DFT results

| crystal | space group | functional | result |
|---|---|---|---|
| RhSbP | #14 | r2SCAN | cohesive energy per atom 4.28 eV atom⁻¹; density of states at the Fermi level 0.156 per eV per atom |
| CaIn7Sn | #8 | r2SCAN | cohesive energy per atom 2.63 eV atom⁻¹ |
| Pd6PtHg2Tl | Cmmm | r2SCAN | cohesive energy per atom 3.51 eV atom⁻¹; density of states at the Fermi level 0.33 per eV per atom |